Calculated properties

r2SCAN+D4 predicts that TbBr (terbium monobromide) (space group No. 166) has an E$_{form}$ of -1.47 eV per atom.